{"formula": "ZrTi2Sr3O9", "sg": "P-3m1", "case": "+2.4% (0001) biaxial strain", "xc": "r²SCAN+D3(BJ)-ATM", "calculated band gap [eV]": 2.42}